Task: estimate the DFT (r2SCAN) result for SrFePdAs₂ (I4̄m2).
Answer: volume of the unit cell (10 atoms) 202.6 Å³

Q: What does vdW-DF2 give for iron pyroborate (Fe₂B₂O₅) (P1̄)?
A: The volume of the unit cell (Z = 2) is 195.5 Å³.

Task: estimate the SevenNet-l3i5 (machine-learned potential) result for CaLaCu (Cmcm).
Answer: volume of the unit cell 364.3 Å³ and number of atoms in the cell 12

Q: What does DFT (r2SCAN) give for orthorhombic barium metasilicate?
A: The volume of the unit cell is 321.6 Å³ and the number of atoms in the cell is 20.

Task: estimate the DFT (r2SCAN) result for Au₂SnSb (P4/mmm).
Answer: volume of the unit cell (Z = 1) 92.44 Å³ and volume per atom 23.11 Å³

Task: estimate the DFT (r2SCAN) result for LiCa₂PuS₄ (P2/m).
Answer: volume of the unit cell (Z = 1) 180.0 Å³

Task: estimate the DFT (r2SCAN) result for Ta17CrC9 (P3m1).
Answer: volume of the unit cell (Z = 1) 368.8 Å³

Q: What does DFT (r2SCAN) give for MgNi8 (Cmmm)?
A: The volume of the unit cell is 397.8 Å³ and the number of formula units Z is 4.

Task: estimate the hybrid DFT (HSE06) result for NbW₃ (Pm3̄n).
Answer: volume of the unit cell 132.4 Å³ and number of atoms in the cell 8

Q: What does WC give for Ta₅Ag₃ (C2/m)?
A: The volume of the unit cell (16 atoms) is 279.1 Å³.

Q: What does DFT (r2SCAN) give for CeRhAsO (P4/nmm)?
A: The volume of the unit cell (Z = 2) is 139.0 Å³ and the volume per atom is 17.38 Å³.

Q: What does DFT (r2SCAN) give for CoIrNi₄Zn₂C₂ (I4/mmm)?
A: The volume of the unit cell is 216.9 Å³ and the number of atoms in the cell is 20.

Q: What does BLYP give for Ba₂NF (R3̄m)?
A: The volume of the unit cell (hexagonal axes, Z = 3) is 292.5 Å³.

Task: estimate the MACE-MPA-0+D3(BJ) (machine-learned potential) result for HgZnSe₂ (I4̄2d).
Answer: volume of the unit cell 414.3 Å³, number of atoms in the cell 16 and volume per atom 25.89 Å³

Task: estimate the DFT (PBEsol) result for BaPbCl₆ (R3̄m).
Answer: volume of the unit cell (hexagonal axes) 675.5 Å³, number of atoms in the cell 24 and volume per atom 28.14 Å³

Task: estimate the hybrid DFT (HSE06) result for RbNb₃Mo₂O₁₄ (R3̄m).
Answer: volume of the unit cell (hexagonal axes, 60 atoms) 1010 Å³

Task: estimate the DFT (r2SCAN) result for potassium neodymium tungstate (KNdW₂O₈) (C2/m).
Answer: volume of the unit cell (48 atoms) 670.1 Å³

Task: estimate the SevenNet-l3i5 (machine-learned potential) result for In₂AlAs₃ (Cm).
Answer: volume of the unit cell 330.8 Å³ and number of atoms in the cell 12

Task: estimate the MACE-MPA-0 (machine-learned potential) result for CoNi₃Fe₂ (P3m1).
Answer: volume of the unit cell (Z = 1) 68.29 Å³

Task: estimate the DFT (r2SCAN) result for CoAl6Ge2 (P-62m).
Answer: volume of the unit cell 141.8 Å³ and number of atoms in the cell 9

Q: What does DFT (PBEsol) give for MoSi2-type Hf2Cu (I4/mmm)?
A: The volume of the unit cell (6 atoms) is 108.3 Å³ and the volume per atom is 18.05 Å³.

Task: estimate the r2SCAN+D3(BJ)-ATM result for LaCO3F (P-62m).
Answer: volume of the unit cell 222.9 Å³ and number of formula units Z 3

Q: What does r2SCAN+rVV10 give for V₂OH₂F₂ (C2/c)?
A: The volume of the unit cell is 300.2 Å³ and the number of formula units Z is 4.

Task: estimate the PET-OMAD-S (machine-learned potential) result for sodium tribromide (NaBr₃) (P1̄).
Answer: volume of the unit cell 266.2 Å³ and number of formula units Z 2